Simulation summary

formula & symmetry & system & functional & remark & result \\
\hline
Na2Sb5O3(SCN)2F9 & P-1 & - & r2SCAN+rVV10 shifted to the HSE06 gap & - & onset of direct absorption at 1 per μm 4.13 eV; calculated onset above band gap 0.07 eV; onset of direct absorption at 10 per μm 4.41 eV; direct absorption at 589 nm 0.00 per μm; efficiency of an ideal solar cell 0.5 μm thick by direct absorption 0.0 % \\
Na2WF7 & C2/c & - & r2SCAN+U & - & energy of formation -2.9 eV per atom \\
amorphous SiO2/HfO2 with an oxide layer of 75% Cs and 25% La & - & - & DFT (r2SCAN) & a learned potential made the glass & added thickness 3.70 Å; energy per cation from its crystalline oxide -1.36 eV \\
Fd-3m Si(100) on P-43m Cu3TaS4(100) & - & - & r2SCAN+rVV10 & - & shortest distance across 2.22 Å \\
Ca2CuF6 & Cmce & - & r2SCAN+U & - & site moments (Cu) 0.79 μB \\
RbGa2I8 & C2/m & - & r2SCAN+rVV10 & - & band centre from the valence band top (filled shells, I 5p) -1.68 eV \\
HfTaSnSe6 & Cm & at 3 GPa & r2SCAN-L & - & density of states within about 0.2 eV of the Fermi level 0.234 states/eV per atom \\
Sc3RhCo2Ge3 & Amm2 & (010) slab, 16.6 Å film & DFT (r2SCAN) & - & surface energy 2.1 J/m² \\
Al2SbP & I-42d & - & r2SCAN+rVV10 and r2SCAN & signs depend on the cell's orientation & piezoelectric stress coefficient (e14) 0.04 C/m²; piezoelectric stress coefficient (e36) 0.05 C/m² \\
Cu2ZnGeTe4 & I-4 & germanium antisite on the zinc site & r2SCAN+rVV10 with HSE06 band edges & further charges may be stable & emission width at 300 K (electron capture at charge +2) 0.18 eV \\
Ba5Ga & P4/mmm & lanthanum on the barium site (site 2 of 3), 1 in 20 & hybrid DFT (HSE06) & - & density of states within about 0.4 eV of the Fermi level 1.159 states/eV per atom \\
Cd4Hg3S6Se & R3m & at 1 GPa & DFT (r2SCAN) & without LO-TO splitting & top optical phonon 298 cm⁻¹ \\
NaErS2 & R-3m & iron on the erbium site, in the growth that favours it most & r2SCAN with HSE06 band edges & - & formation energy with Fermi level in mid gap 0.90 eV \\
Rb2NaUS4 & P2/m & - & hybrid DFT (HSE06) & - & calculated band gap 2.3 eV \\
tetragonal AlInAs2(112) [zincblende (110)] grown on rhombohedral MoS2(0001) & - & - & r2SCAN+rVV10 with HSE06 band edges & - & valence offset (film less substrate) 0.29 eV; conduction offset (film less substrate) 0.28 eV \\
C7H12N2O2 & P-1 & - & r2SCAN+rVV10 & - & elastic constant (C24) -2.0 GPa; elastic constant (C25) -1.4 GPa; elastic constant (C26) 0.1 GPa; elastic constant (C34) 3.8 GPa; elastic constant (C35) -8.6 GPa; elastic constant (C36) -3.5 GPa \\
GaS monolayer supported on Nb(110) & - & - & r2SCAN+rVV10 with HSE06 band edges & the sheet didn't stay whole; this method failed a lab check: a barrier's change between two contacts, against spectra & electron barrier 1.607 eV; hole barrier 1.667 eV \\
Ca2MnAs2 & Cmc2_1 & at 300 K & DFT (r2SCAN) & - & frequency below which heat is carried in 100 nm grains (50%) 64 cm-1; frequency below which heat is carried in 100 nm grains (90%) 150 cm-1 \\
Pt2Ga3 on Si(110) & - & - & DFT (r2SCAN) & - & interface energy 0.53 J/m² \\
CrNiAs2 & Pnnm & - & DFT (r2SCAN) & - & nearest neighbours (Ni–As) 2.42 Å; nearest neighbours (Cr–As) 2.49 Å \\
RbPaAs2 & R-3m & - & r2SCAN+rVV10 & - & field gradient Vzz (As) 4.48 ×10²¹ V/m²; field gradient's asymmetry (As) 0.00; quadrupole coupling size (As) 33.7 MHz; highest NQR line (As) 16.8 MHz \\
YPd2Sn4 & Pnma & - & DFT (r2SCAN) & - & electrons per atom (filled shells, Sn 5p) 2.6; band centre from the Fermi level (filled shells, Sn 5p) -3.55 eV \\
GeSi5C2 & Pmm2 & - & GFN1-xTB (tight binding) & without LO-TO splitting & top optical phonon 554 cm⁻¹ \\
Na3DyCl6 & P2_1/c & oxygen on the chlorine site, site 4e at 0.25 0.69 0.42 & r2SCAN+rVV10 with HSE06 band edges & - & zero phonon line (electron capture at charge 0) 4.86 eV; relaxation energy (electron capture at charge 0) 1.95 eV; mean phonon energy (electron capture at charge 0) 29 meV; lower bound on the Huang Rhys factor (electron capture at charge 0) 66.2; classical barrier to nonradiative capture (electron capture at charge 0) 1.09 eV; emission peak if radiative (electron capture at charge 0) 2.92 eV \\